When LaCu2PuO2S2 (P4mm, no. 99) is calculated with r2SCAN, the formation energy is -2.15 eV/atom.
We ran r²SCAN+rVV10 on tin ditelluride (SnTe2) (P-3m1, no. 164) and found that its formation energy is -0.14 eV/atom.
We ran r2SCAN on YNbS4 (I4_1/a, no. 88) and found that its formation energy is -1.48 eV/atom.
When SiTeO5 (Pna21) is calculated with r²SCAN+rVV10, the formation energy is -1.81 eV/atom.